thortveitite-type Mg2As2O7 in C2/m was studied in r²SCAN, where its B_0 equals 116 GPa.